Computed values

Q: What does HSEsol give for cesium magnesium tribromide (CsMgBr3) (#194)?
A: The unit cell volume (10 atoms) is 322.6 Å³.

Task: estimate the MACE-MPA-0 (machine-learned potential) result for Co4HfTiGe4 (#65).
Answer: cell volume V 287.1 Å³ and number of formula units Z 2

Task: estimate the PBEsol result for Pd12Sn3Sb (Fmm2).
Answer: unit cell volume 1005 Å³ and number of atoms in the cell 64

Task: estimate the PET-OMat-S (machine-learned potential) result for FeMoPBi (#6).
Answer: unit-cell volume (8 atoms) 136.3 Å³

Q: What does SCAN give for Ti3InN (#47)?
A: The cell volume V (5 atoms) is 74.48 Å³.

Q: What does r2SCAN give for Mg2ZnO3 (Immm)?
A: The unit-cell volume is 126.1 Å³, the number of formula units Z is 2 and the volume per atom is 10.50 Å³.

Task: estimate the PET-OMat-S (machine-learned potential) result for ZrGeTe4 (#36).
Answer: volume of the unit cell 755.4 Å³ and number of formula units Z 4

Task: estimate the r2SCAN result for gallium(III) nitride (GaN) (#136).
Answer: unit-cell volume (Z = 4) 95.15 Å³ and volume per atom 11.89 Å³

Q: What does r2SCAN give for InTaTeO5(TeO3) (#29)?
A: The unit cell volume (Z = 4) is 638.4 Å³.

Q: What does PBEsol give for K3La2YTe6 (#12)?
A: The conventional cell volume is 877.6 Å³, the number of formula units Z is 2 and the volume per atom is 36.57 Å³.

Q: What does r2SCAN give for Y3Pt2Zn3 (#63)?
A: The cell volume is 657.9 Å³ and the number of formula units Z is 4.

Q: What does PBE+U give for rutile MnF2 (P42/mnm)?
A: The volume of the conventional unit cell is 83.64 Å³ and the number of atoms in the cell is 6.